First-principles data

## K2Cu2ThSe4 (C2/m)
HSE06 results
computed least direct gap: 1.55 eV
computed band gap with spin-orbit coupling: 1.54 eV
computed least direct gap with spin-orbit coupling: 1.54 eV

## Ga3AuNa (I4mm, #107)
r2SCAN results
computed band gap: 0.0 eV